Computed values

- monoclinic NbO$_5$Ru (P2$_1$/c): PET-OMat, harmonic, on a structure that the potential relaxed and DFT didn't lowest Γ-point optical phonon frequency from a machine-learned potential (negative if imaginary) 36 1/cm, MLIP highest zone-center phonon frequency without the non-analytical correction 912 1/cm, minimum phonon frequency over cell-doubling q-points with a machine-learned interatomic potential (negative values denote imaginary frequencies) 18 1/cm, MLIP minimum phonon frequency ω$_{min}$ (negative if imaginary, otherwise 0) 0 1/cm, maximum phonon frequency (machine-learning potential) 942 1/cm, mean phonon frequency ⟨ω⟩ (MLIP) 366 1/cm
- MoO2F2 (R-3c): a learned potential, harmonic, on a structure that the potential relaxed and DFT didn't lowest Γ-point optical phonon frequency from a machine-learned potential (negative if imaginary) -38 1/cm, MLIP highest zone-center phonon frequency without the non-analytical correction 1053 1/cm, minimum phonon frequency over cell-doubling q-points with a machine-learned interatomic potential (negative values denote imaginary frequencies) -36 1/cm, MLIP minimum phonon frequency ω$_{min}$ (negative if imaginary, otherwise 0) -38 1/cm, maximum phonon frequency (machine-learning potential) 1053 1/cm
- trigonal As$_2$Bi$_4$S$_3$ (P$\bar{3}$m1): PET-MAD, harmonic, on a structure that the potential relaxed and DFT didn't lowest Γ-point optical phonon frequency from a machine-learned potential (negative if imaginary) 14 1/cm, MLIP highest zone-center phonon frequency without the non-analytical correction 245 1/cm, minimum phonon frequency over cell-doubling q-points with a machine-learned interatomic potential (negative values denote imaginary frequencies) 10 1/cm, MLIP minimum phonon frequency ω$_{min}$ (negative if imaginary, otherwise 0) 0 1/cm, maximum phonon frequency (machine-learning potential) 245 1/cm, mean phonon frequency ⟨ω⟩ (MLIP) 124 1/cm
- rhombohedral AlMg$_{12}$Na$_6$O$_{48}$P$_{12}$Sc (R$\bar{3}$), element: Mg: a learned potential, harmonic, on a structure that the potential relaxed and DFT didn't lowest Γ-point optical phonon frequency from a machine-learned potential (negative if imaginary) 88 1/cm, MLIP highest zone-center phonon frequency without the non-analytical correction 1169 1/cm, minimum phonon frequency over cell-doubling q-points with a machine-learned interatomic potential (negative values denote imaginary frequencies) 83 1/cm, MLIP minimum phonon frequency ω$_{min}$ (negative if imaginary, otherwise 0) 0 1/cm, maximum phonon frequency (machine-learning potential) 1189 1/cm, mean phonon frequency ⟨ω⟩ (MLIP) 490 1/cm